Computed values

[r2SCAN meta-GGA] Sc-Ru-Pd compound Sc5RuPd4 (P4/mmm): shear modulus = 49.2 GPa, Young's modulus = 131 GPa, Poisson ratio = 0.33, density = 7.12 g/cm³, hydrostatic bulk modulus = 127 GPa, universal anisotropy index = 0.03
[r2SCAN+rVV10] Zn2TeS (R3m), (11-20) surface: surface energy = 0.4 J/m²
[r2SCAN with spin–orbit coupling] ScIn3S6 (scandium indium sulfide) (R3), electrons as charge carriers: Seebeck coefficient at 900 K (doping 1e+18 per cm³) = -620 μV/K, Seebeck coefficient at 900 K (doping 1e+19 per cm³) = -423 μV/K, Seebeck coefficient at 900 K (doping 1e+20 per cm³) = -239 μV/K, Seebeck coefficient at 900 K (doping 1e+21 per cm³) = -112 μV/K
[r2SCAN+rVV10] ZrO2(001) (P42/nmc)/GaAs(100) (F-43m): work of separation = 0.484 J/m², shortest distance across = 1.97 Å, interface dipole = -0.478 eV
[HSE06 hybrid DFT] TlAuVCl6 (thallium gold vanadium chloride) (P1): sizes of the largest moments within atomic spheres (V) = 0.97 μB
[r2SCAN meta-GGA] Nb-Rh-Ga compound Nb4Rh5Ga (Pmmm): states at the Fermi level per eV per atom of its element (Nb 4d) = 0.95, states at the Fermi level per eV per atom of its element (Rh 4d) = 0.42, states at the Fermi level per eV per atom of its element (Ga 4s) = 0.022, states at the Fermi level per eV per atom of its element (Ga 4p) = 0.26
[r2SCAN+rVV10] AuSn4As3 (gold tin arsenide) (R3m): nearest neighbours (Sn–As) = 2.63 Å, nearest neighbours (Au–Sn) = 2.66 Å
[r2SCAN meta-GGA] Ga3Mg8BaK3F24(210) slab (Pm-3m) (remark: perhaps lowered by a distortion): surface energy = 0.7 J/m²
[r2SCAN meta-GGA] Bi2MoO6 (bismuth molybdenum oxide) (I-42m): electron mass (in the ab plane) = 0.91 m_e, electron mass (along c) = 0.76 m_e
[r2SCAN+rVV10] Ca2Rh6B (Fm-3m), (111) surface, 4.7 Å film: density of states within about 0.2 eV of the Fermi level = 1.102 states/eV per atom
[PET-MAD-S 1.6 (machine-learned potential)] ordered AgZn2Al0.5Ga0.5Se4 (Amm2): volume = 24 Å³ per atom
[r2SCAN with HSE06 band edges] CaAl2O4 (P21/m), Ca on Al's site, site 2e at 0.35 0.25 0.87, in the growth that favours it most (remark: further charges may be stable): formation energy with Fermi level at valence band top (charge 0) = 3.23 eV, formation energy with Fermi level at valence band top (charge -1) = 4.84 eV
[r2SCAN+U] Co2Ca3Te2O12 (P1): mean Bader charge (Ca) = 1.61 e, mean Bader charge (Co) = 1.80 e, mean Bader charge (Te) = 3.43 e, mean Bader charge (O) = -1.28 e
[r2SCAN meta-GGA] La2Ir3Ge (lanthanum iridium germanide) (R-3m): field gradient Vzz (La) = 7.29 ×10²¹ V/m², field gradient's asymmetry (La) = 0.00, quadrupole coupling size (La) = 36.3 MHz, highest NQR line (La) = 7.78 MHz, field gradient's asymmetry (Ge) = 0.00
[r2SCAN meta-GGA] ordered Cs0.5Li3.5P2O7 (P-1): elastic constant (C45) = -0.9 GPa, elastic constant (C46) = 1.4 GPa, elastic constant (C56) = -1.4 GPa
[SevenNet-0 (machine-learned potential)] SrYAgSe3 (strontium yttrium silver selenide) (Cmcm) (remark: without LO-TO splitting): highest zone-center phonon frequency = 164 cm⁻¹